First-principles data

FeNi2 (Cmmm, orthorhombic) by SevenNet-0 (machine-learned potential) → conventional cell volume 133.1 Å³, number of atoms in the cell 12